First-principles data

tetragonal ordered ZnSn0.5Si0.5N2 in I-4 was studied in r2SCAN, where its shear modulus equals 92.4 GPa, its Young's modulus equals 237 GPa, its Poisson ratio equals 0.28, its density equals 5.89 g/cm³, its hydrostatic bulk modulus equals 180 GPa and its universal anisotropy index equals 0.92.
Within r2SCAN, the (001) surface of Ba2Nb5O9 in P4/mmm (remark: on the BaO side of (001), with the saddle 0.14 eV below the gas) is found to have a barrier to splitting gaseous NH3 in r2SCAN of 0.00 eV.
orthorhombic CoAsS in Pmn2_1 was studied in r2SCAN, where its bulk modulus equals 141 GPa.
Within r2SCAN, Ni2ZnB in C2/m is found to have a mean Bader charge (Ni) of -0.02 e, a mean Bader charge (Zn) of 0.26 e and a mean Bader charge (B) of -0.22 e.